hexagonal GaNbTiC [P-6m2] | DFT-r2SCAN | C11 326 GPa | C12 101 GPa | C13 105 GPa | C33 289 GPa | C44 129 GPa
monoclinic InRhBa5 [C2/c] | DFT-r2SCAN (remark: elastically unstable) | C11 26.7 GPa | C12 8.4 GPa | C13 8.5 GPa | C22 19.3 GPa | C23 9.3 GPa | C33 24.2 GPa
orthorhombic Zn3Sm [Pnma] | DFT-r2SCAN | C44 38.4 GPa | C55 41.1 GPa | C66 52.8 GPa
orthorhombic AlYSr2S5 [Cmc21] | DFT-r2SCAN | C11 119 GPa | C12 29.9 GPa | C13 29.3 GPa | C22 63.3 GPa | C23 39.6 GPa | C33 66.9 GPa
BaAg2SiS4 [I222] | DFT-r2SCAN | C11 106 GPa | C12 45.6 GPa | C13 38.0 GPa | C22 47.7 GPa | C23 29.9 GPa | C33 59.1 GPa
glaserite-type Na3FeP2O8 | r²SCAN+U | C11 175 GPa | C12 68.2 GPa | C13 39.8 GPa | C22 175 GPa | C23 50.2 GPa | C33 124 GPa
low-temperature Al11Mn4 | DFT-r2SCAN | C24 -5.7 GPa | C25 5.4 GPa | C26 -8.9 GPa | C34 4.7 GPa | C35 -0.3 GPa | C36 0.6 GPa
Sc5Ge4 [C2/m] | DFT-r2SCAN | C44 87.5 GPa | C55 47.1 GPa | C66 66.0 GPa | C15 -5.6 GPa | C25 0.3 GPa | C35 -6.7 GPa